Calculated properties

tetragonal La₂Ag₃Zn₄Al (No. 115) was studied in r2SCAN meta-GGA, where its resistivity × MFP, worst axis equals 25.3 ×10⁻¹⁶ Ω m². monoclinic La₆As₃Se₂S (No. 12) was studied in r²SCAN+rVV10, where its resistivity × MFP, worst axis equals 22.9 ×10⁻¹⁶ Ω m². monoclinic PdTiTe₂ (No. 14) was studied in r²SCAN+rVV10, where its resistivity × MFP, worst axis equals 757 ×10⁻¹⁶ Ω m². Within r2SCAN meta-GGA, CrIr5 (P-62m) is found to have a resistivity × MFP, worst axis of 13.2 ×10⁻¹⁶ Ω m². monoclinic Hf₂Pd₅Pt₅ (No. 12) was studied in r2SCAN meta-GGA, where its resistivity × MFP, worst axis equals 18.0 ×10⁻¹⁶ Ω m². monoclinic Fe₃Ni₈ (No. 12) was studied in r2SCAN meta-GGA, where its resistivity × MFP, worst axis equals 10.7 ×10⁻¹⁶ Ω m² and its charge-current spin polarization P_j equals 82 %. Within r2SCAN meta-GGA, tetragonal La₂Rh₄PtAs₃ (No. 115) is found to have a resistivity × MFP, worst axis of 32.2 ×10⁻¹⁶ Ω m². Within r2SCAN meta-GGA, tetragonal SrLaIn₂ (No. 123) is found to have a resistivity × MFP, worst axis of 23.6 ×10⁻¹⁶ Ω m².